{"formula": "CoFeScO4", "sg": "R3m", "xc": "r²SCAN+U", "gain of a spin spiral over the lowest collinear order [meV per magnetic atom]": 6.1, "twist of the spin spiral [° per nm]": 347, "period of the spin spiral [Å]": 10, "angle from collinear of the spiral's nearest spins that turn [°]": 57}